compound	symmetry	functional	largest squared electromechanical coupling factor for thickness-shear vibration [%]	maximum effective transverse piezoelectric stress constant of a clamped thin film [C/m2]	(e31,f²/ε)_max [GPa]
orthorhombic SbO(AsO4)	P2_12_12_1	r2SCAN	0.2	0.10	0.1
tetragonal Ag6TaVSe8	P-4m2	r²SCAN+rVV10 and r²SCAN	2.5	0.14	0.37
monoclinic Mg2ZnS3	Cc	r2SCAN	3.0	0.27	1.2
Fe2O3	Pna21	r²SCAN+U and HSE06	2.1	0.66	2.7
TaPtAl	F-43m	r2SCAN	0.5	0.35	0.55
orthorhombic K2S3	Cmc2_1	r²SCAN+rVV10 and r²SCAN	0.7	0.22	0.83
tetragonal Nb2Ir2GaSb	I-42d	r2SCAN	1.2	0.60	1.4
tetragonal HfTi2Pt4Sb4	I-42m	r2SCAN	0.4	0.21	0.25